Within r2SCAN, Cu5ZnIn2 (P4/mmm) is found to have a shear modulus of 25.0 GPa, a Young's modulus of 70.3 GPa, a Poisson ratio of 0.40, a density of 8.99 g/cm³, a hydrostatic bulk modulus of 122 GPa and a universal anisotropy index of 17.

Within r2SCAN, Sc12C5O (C2/m) is found to have a shear modulus of 43.6 GPa, a Young's modulus of 112 GPa, a Poisson ratio of 0.29, a density of 3.27 g/cm³, a hydrostatic bulk modulus of 85.7 GPa and a universal anisotropy index of 4.0.

Within r2SCAN, Ru2Si (Pnma) is found to have a shear modulus of 111 GPa and a Young's modulus of 294 GPa.

Within r2SCAN, ZrMnC (P-62m) is found to have a shear modulus of 94.3 GPa, a Young's modulus of 241 GPa, a Poisson ratio of 0.28, a density of 7.14 g/cm³, a hydrostatic bulk modulus of 181 GPa and a universal anisotropy index of 0.80.